First-principles data

Task: estimate the r2SCAN+U result for Cl5 Cs1 Pu1 in Immm.
Answer: Pu-site μ_spin magnitude (incl. SOC) 3.67 μ_B and total spin moment (SOC included) 3.87 μB per formula unit